[PET-MAD-S 1.6 (machine-learned potential)] LiScPdGe [P-43m, No. 215]: volume of the conventional unit cell (16 atoms) = 260.2 Å³, volume per atom = 16.26 Å³
[DFT (PBE)] Hg4STe3 [P-4m2, No. 115]: volume of the unit cell = 273.9 Å³, number of formula units Z = 1
[HSE06 hybrid DFT] Cd3Mg5S6Se2 [P3m1, No. 156]: volume of the conventional unit cell (16 atoms) = 392.9 Å³
[DFT (PBE)] AlGa2P3 [Imm2, No. 44]: cell volume V (12 atoms) = 251.6 Å³
[TPSS] TiRuPtAl [P4mm, No. 99]: cell volume (4 atoms) = 57.89 Å³
[RPBE] Lu5Sn3 [P63/mcm]: unit cell volume (16 atoms) = 438.1 Å³
[MACE-MPA-0+D3(BJ) (machine-learned potential)] alpha2-trititanium aluminide: cell volume V (Z = 2) = 127.8 Å³
[DFT (PBEsol)] In [I4/mmm]: volume of the conventional unit cell = 51.24 Å³, number of atoms in the cell = 2, volume per atom = 25.62 Å³
[DFT (PBEsol)] Ta2PtPd4 [C2/m, No. 12]: cell volume (14 atoms) = 213.1 Å³
[DFT (PBEsol)] Pb5CdS6 [C2/m, No. 12]: unit cell volume = 592.9 Å³, number of atoms in the cell = 24
[DFT (PBE)] GaAlP2 [P3m1, No. 156]: unit cell volume = 83.45 Å³, number of formula units Z = 1, volume per atom = 20.86 Å³
[r2SCAN meta-GGA] La2GaP [Cmcm, No. 63]: conventional cell volume (Z = 4) = 458.4 Å³